Computed values

Within optB88-vdW, SrTeV₂O₈ in C2/m, no. 12 is found to have a volume of the conventional unit cell of 377.3 Å³ and a number of atoms in the cell of 24.